DFT results

Within HSE06+D3, SiCl4 [I-43m] (at 0.5 GPa) is found to have a calculated band gap E_g of 7.21 eV.
Within HSE06, Ca₂FeAl₂HSi₄BO₁₆ [P1̄] is found to have a calculated band gap E_g of 4.02 eV.
Within MN15-L, Ca₂AgGaTe₄ [I4̄2m] is found to have a calculated band gap E_g of 1.60 eV.
La₃Y₂Ge₃ [P6₃/mcm] was studied in r2SCAN, where its calculated band gap E_g equals 0.00 eV.
UPSe [P4/nmm] was studied in HSE06, where its calculated band gap E_g equals 0.00 eV.
Within r²SCAN+U, Sr₂GaUO₆ [P2₁/c] is found to have a calculated band gap E_g of 2.71 eV.
InAlTe₃ [Cc] was studied in HSE06, where its calculated band gap E_g equals 1.61 eV.
BaSrCdSb₂ [Cmc2₁] was studied in HSE06, where its calculated band gap E_g equals 0.93 eV.
CuInSn₂S₄ [P2₁/c] (spin-restricted) was studied in r²SCAN+rVV10, where its calculated band gap E_g equals 1.35 eV.
CuHg₂GaSe₄ [I4̄2m] was studied in N12-SX, where its calculated band gap E_g equals 0.41 eV.
SrGa₂(P₂O₇)₂ [P1̄] was studied in HSE06, where its calculated band gap E_g equals 6.72 eV.
TaNbPt₂Se₆Te₂ [P3m1] (m/n superlattice, m = 2, n = 2) was studied in HSE06+D3(BJ), where its calculated band gap E_g equals 0.00 eV.
FePdS₂ [P6̄m2] (P = 16 GPa) was studied in r2SCAN, where its calculated band gap E_g equals 0.00 eV.
BiAs [Fm3̄m] was studied in HSE06, where its calculated band gap E_g equals 0.00 eV.
FeCo₃ [C2/m] was studied in r2SCAN, where its calculated band gap E_g equals 0.00 eV.
AsFCl₂ [Cm] (P = 4 GPa) was studied in HSE06+D3(BJ), where its calculated band gap E_g equals 3.89 eV.